Simulation summary

According to DFT-PBEsol, hexagonal AlRuZr₄C₂ (#187) has a volume of the unit cell of 128.4 Å³ and a number of atoms in the cell of 8. According to PET-OMat-S (machine-learned potential), monoclinic CaP₂N₄ (#9) has a volume of the unit cell (28 atoms) of 334.9 Å³ and a volume per atom of 11.96 Å³. According to PET-MAD-S 1.6+D3(BJ) (machine-learned potential), monoclinic AlLaSe₂ (#11) has a volume of the unit cell (8 atoms) of 193.8 Å³. At the EAM (force field) level, Mo shows a volume of the unit cell (2 atoms) of 31.26 Å³.